Simulation summary

Calculations on Ta2NbVS8 in Pmm2 with HSE06+D3(BJ) (remark: doubtful: the cell isn't fully relaxed) yield a calculated energy gap of 0.00 eV.
With HSE06, we obtain for CuMg$_{2}$V$_{2}$O$_{8}$ in P2$_{1}$/c a calculated energy gap of 3.59 eV.
Calculations on Mn3HgS3Te in Pmm2 with HLE17 (remark: not the ground state) yield a calculated energy gap of 1.04 eV.
With HSE06, we obtain for Na$_{3}$LiNp$_{2}$S$_{6}$ in C2/m a calculated energy gap of 2.54 eV.